Simulation summary

K1 Lu1 O7 P2 (P2$_{1}$/c), calculated at 300 K; r²SCAN; lattice thermal conductivity in 100 nm grains: 0.73 W/(m K); isochoric heat capacity: 1.85 MJ/(m³ K)